{"formula": "AuVCl6", "sg": "R-3, rhombohedral", "xc": "r2SCAN+U+rVV10", "volume [Å³ per atom]": 26}